| Compound | Symmetry | System | Method | Remark | Energy required to interchange two atoms on nearby lattice sites [eV] |
|---|---|---|---|---|---|
| Ru3IrO8 | Immm | Ir and Ru on each other's sites, charge: 0 | DFT (r2SCAN) | - | 0.01 |
| SrNb2O4 | Pbcm | Nb_Sr–Sr_Nb double antisite, charge: 0 | DFT (r2SCAN) | - | 8.44 |
| high-pressure delta-V2O5 | - | single O ↔ V site swap, charge: 0 | DFT (r2SCAN) | ends as another defect, in which an exchanged atom lies far from the site that it was given | 4.21 |
| 211 MAX phase Zr2AlC | - | Al_Zr–Zr_Al double antisite, charge: 0 | DFT (r2SCAN) | - | 3.15 |